First-principles data

monoclinic Na2Al2Te3S (C2) | r²SCAN+rVV10 | average volume of sodium atoms by Bader partitioning 10.9 Å^3 | average volume of aluminum atoms by Bader partitioning 7.3 Å^3 | average volume of tellurium atoms by Bader partitioning 54.1 Å^3 | average volume of sulfur atoms by Bader partitioning 39.2 Å^3
orthorhombic RbAgNpTe3 (Cmcm) | r²SCAN+rVV10 | average volume of rubidium atoms by Bader partitioning 28.5 Å^3 | average volume of silver atoms by Bader partitioning 22.6 Å^3 | average volume of neptunium atoms by Bader partitioning 22.1 Å^3 | average volume of tellurium atoms by Bader partitioning 43.0 Å^3